| compound | symmetry | functional | remark | result |
|---|---|---|---|---|
| HoBi | No. 225 | r²SCAN+rVV10 | - | interband ε2 (0.5 eV) 8.3; interband ε2 (0.75 eV) 2.1; interband ε2 (1 eV) 9.1; interband ε2 (1.25 eV) 16; interband ε2 (1.5 eV) 14; interband ε2 (2 eV) 13 |
| orthorhombic Nb₃B₄ (001) on top of cubic BaF₂ (110) | - | r²SCAN+rVV10 | this method failed a lab check: work of separation | work of separation 0.83 J/m² |
| ScNi₂Ga₃ | No. 191 | DFT (r2SCAN) | - | absorption of a small sphere in water (400 to 700 nm) 13 μm²/μm³; absorption of a small sphere in water (700 to 1350 nm) 8.7 μm²/μm³ |
| LiBiHg₂S₄ | No. 121 | r²SCAN+rVV10 | - | formation energy -0.4 eV/atom |